Simulation summary

Crystal & Space group & System & Functional & Remark & Result & expt. \\
\hline
GaPt$_3$Rh$_2$ & P6$_3$/mcm & - & PBEsol & - & crystallographic density D$_x$ 16.54 g/cm^3; DOS at the Fermi level 1.38 per eV per atom & - \\
BaTl$_2$S$_2$ & P$\bar{3}$m1 & - & r²SCAN & - & volume per atom 33 Å³/atom & - \\
Ba5Zr5Ge2S19 & P21/m & - & r²SCAN & - & high-frequency relative permittivity 7.82 & - \\
ZnErF$_5$ & C2/c & - & HSE06 & 4f levels left out & theoretical direct band gap 7.04 eV & - \\
CdNa$_2$H$_4$ & P2$_1$/m & - & r²SCAN & - & crystallographic density D$_x$ 2.59 g/cm^3; energy relative to competing phases 47 meV atom⁻¹; energy of cohesion 1.91 eV atom⁻¹ & - \\
Lu6UO12 & R-3 & - & r²SCAN & - & net magnetic moment μ 0.0 μ_B/atom & - \\
ThTe$_2$Br$_2$ & C2/m & - & r2SCAN+D4 & - & volume per atom 36 Å³/atom & - \\
Hf$_5$Mg$_2$O$_{12}$ & P1 & - & r²SCAN & - & theoretical E$_{gap}$ 5.0 eV & - \\
CoF3 & P42/mnm & - & r2SCAN+U & - & net magnetic moment μ 0.0 μ_B/atom & - \\
LiN & Immm & - & r²SCAN & - & volume per atom 9 Å³/atom & - \\
NaCl-type DyS & - & - & r2SCAN, from the optical spectrum & - & intraband plasma energy ħω_p 7.14 eV & - \\
GaAs with 10^19 silicon dopant atoms per cubic centimetre, synthesized at 875 °C with the anion share set to 0.5 & - & - & VASP (PBEsol) & - & log10 of the hole concentration in cm⁻³ 18.23; log10 of the compensating charge density in cm⁻³ 18.62; log₁₀(solubility/cm⁻³) 20.03; solute supersaturation Δμ -0.235 eV & - \\
MnPa2O6 & Immm & - & r2SCAN+rVV10 & - & theoretical direct band gap 2.25 eV & - \\
FeZr$_3$B$_5$ & Amm2 & - & PBE & - & net magnetic moment μ 0.0 μ_B/atom & - \\
CdGeP2S6 & R3 & - & r2SCAN+D4 & - & net magnetic moment μ 0.0 μ_B/atom & - \\
Sn$_2$Li & P4/mmm & - & r²SCAN & - & minimum plasma frequency over polarization directions 6.26 eV; flat-surface solar absorptance 17 %; negative of the ratio of the real to the imaginary part of the permittivity at 250 nm 0.39; reflectivity at 250 nm 49 %; T$_{vis}$ (daylight, 10 nm thick film) 21 % & - \\
NbC & P6$_3$/mmc & - & r²SCAN & - & crystallographic density D$_x$ 7.76 g/cm^3; energy of cohesion 7.55 eV atom⁻¹; DOS at the Fermi level 0.377 per eV per atom & NbC (Fm-3m): density = 7.788 g/cm³; NbC (NaCl type, Fm-3m): cohesive energy = 8.25 eV per atom \\
TlGeCl$_3$ & R3c & - & r²SCAN & - & net magnetic moment μ 0.0 μ_B/atom & - \\
Mg2ZnO3 & I4/mmm & +0.75% biaxial strain in the (001) plane & PBEsol & - & effective mass of electrons 0.29 m0 & - \\
VCrMnO$_6$ & P$\bar{1}$ & element: Li & r2SCAN+U & - & average binding energy of interstitial Li 3.76 eV atom⁻¹; average Li intercalation voltage 3.76 V; volume increase of the Li-filled structure relative to the unfilled host 2.9 %; number of Li atoms inserted per formula unit 0.5; energy above the convex hull of competing phases when fully loaded with lithium 33 meV atom⁻¹ & - \\
chalcopyrite AlAgSe$_2$ & I$\bar{4}$2d & - & r2SCAN+rVV10 & - & crystallographic density D$_x$ 5.01 g/cm^3; energy relative to competing phases -44 meV atom⁻¹; energy of cohesion 3.79 eV atom⁻¹ & density = 5.07 g/cm³ (chalcopyrite, X-ray) \\
RbAu2 & Pmma & - & r2SCAN+rVV10 & - & crystallographic density D$_x$ 9.79 g/cm^3; energy of cohesion 3.00 eV atom⁻¹; DOS at the Fermi level 0.29 per eV per atom & - \\
InNaSe$_2$ & R$\bar{3}$m & - & r²SCAN & - & net magnetic moment μ 0.0 μ_B/atom & - \\
Heusler AlFe$_2$V & - & - & r²SCAN & - & volume per atom 11 Å³/atom & - \\